DFT results

formula	symmetry	system	method	remark	result
cubic TiFe2Rh	F-43m, No. 216	-	r2SCAN	-	energy above hull (E_hull) 62 meV/atom; atomization energy per atom 5.21 eV atom⁻¹; density of states at the Fermi level 0.35 per eV per atom; Sommerfeld parameter γ from the bare DOS at E_F 3.32 mJ/(mol K²); density 8.24 g/cm3
InCrO2	R-3m	-	r2SCAN+U	-	energy above hull (E_hull) 23 meV/atom; density of states at the Fermi level 0.014 per eV per atom; Sommerfeld parameter γ from the bare DOS at E_F 0.12 mJ/(mol K²); density 6.53 g/cm3
NiBi intermetallic	-	-	r2SCAN	-	relative volume of formation -18.82 %; formation enthalpy ΔH_f 4.54 kJ/mol; energy above competing phases 4.54 kJ/mol
TiRh4Zn2Ge	P4/mmm	-2% biaxial strain in the (001) plane	PBEsol+DMFT	-	electronic specific heat coefficient C_el/T 4.632 mJ/(mol K²)
trigonal Hf3AlCN	P-3m1, No. 164	-	r2SCAN	-	energy above hull (E_hull) 65 meV/atom; atomization energy per atom 6.99 eV atom⁻¹; density of states at the Fermi level 0.33 per eV per atom; Sommerfeld parameter γ from the bare DOS at E_F 4.74 mJ/(mol K²); density 11.05 g/cm3; formation energy E_f calculated with spin–orbit coupling (SOC) -1.140 eV atom⁻¹
tetragonal Ti2MoPt	P4/mmm, No. 123	-	r2SCAN	-	energy above hull (E_hull) 30 meV/atom; atomization energy per atom 5.84 eV atom⁻¹; density of states at the Fermi level 0.52 per eV per atom; Sommerfeld parameter γ from the bare DOS at E_F 4.92 mJ/(mol K²); density 10.4 g/cm3; formation energy E_f calculated with spin–orbit coupling (SOC) -0.671 eV atom⁻¹
tetragonal Y2FeZnC	P4/mmm, No. 123	-	PBEsol+DMFT	-	electronic specific heat coefficient C_el/T 6.435 mJ/(mol K²)
tetragonal ordered Ba0.5Sr0.5AgSF	P4mm, No. 99	-	r2SCAN	-	phonon contribution to the entropy (T = 50 K) 22.8 J/(mol K); phonon contribution to the entropy (T = 100 K) 58.0 J/(mol K); phonon contribution to the entropy (T = 200 K) 112.4 J/(mol K); phonon contribution to the entropy (T = 298 K) 148.8 J/(mol K); phonon contribution to the entropy (T = 600 K) 216.4 J/(mol K); phonon contribution to the entropy (T = 1000 K) 266.8 J/(mol K)
triclinic ordered In0.5Ga1.5O3	P-1, No. 2	-	r2SCAN	-	V(300 K) 11.47 A^3/atom; density at 300 K 6.08 g/cm3; bulk modulus without zero-point or thermal effects 163 GPa; bulk modulus at 0 K 159 GPa; bulk modulus at 300 K 158 GPa; constant-pressure heat capacity at 300 K 94.0 J/(mol K)
orthorhombic molybdenum monoarsenide (MoAs)	Cmcm, No. 63	-	PBEsol+DMFT	-	electronic specific heat coefficient C_el/T 3.356 mJ/(mol K²)
B15Fe67P18 metallic glass	-	-	r2SCAN	a learned potential made the glass	vibrational entropy at 300 K 2.95 k_B per atom; ZPVE 49.7 meV/atom
trigonal Hf2VS2Se4	P-3m1, No. 164	+0.8% uniaxial strain along [0001]	PBEsol+DMFT	-	electronic specific heat coefficient C_el/T 28.683 mJ/(mol K²)